Crystal  Space group  Case  Functional  Result
ScYSe<sub>2</sub>  R-3m, #166  -  HSE  calculated E<sub>gap</sub> 0.00 eV
Cu<sub>2</sub>Sr<sub>2</sub>Ba  P4/mbm, #127  -  r²SCAN  DOS at E<sub>F</sub> 0.58 per eV per atom
WNbBa<sub>2</sub>N<sub>5</sub>  Cmc2<sub>1</sub>, #36  300 K  r²SCAN  lattice thermal conductivity along the a axis within a single 100 nm grain 5.4 W/(m K); phonon thermal conductivity in the b direction inside one 100 nm grain 1.1 W/(m K); c-axis κ<sub>ph</sub> within one 100 nm crystallite 1.4 W/(m K)
ZrBa<sub>2</sub>Se<sub>2</sub>S<sub>2</sub>  I4/mmm, #139  -  r2SCAN and r2SCAN+rVV10  highest polar longitudinal optical phonon frequency 425 cm-1